Simulation summary

Co1 La3 Sn1 (Pm$\bar{3}$m), Co-site Ir (IrCo), 1 out of 8 / PBEsol / average nearest-neighbor distance at the 6-coordinate dopant site: 2.762 Å / change in average atomic volume: 1.929 %